Au2ZnGa2 [P63/mmc] / DFT-r2SCAN / magnetic moment 0.00 μB per formula unit
double perovskite Ca2TiSiO6 / DFT-r2SCAN / total spin moment 0.00 μB/formula unit
Fe12Pd4N3 [Im-3m] / DFT-r2SCAN / magnetic moment 35.07 μB/formula unit
Fe5B2Sb [I4/mcm] / DFT-r2SCAN / total magnetic moment 0.00 μB per formula unit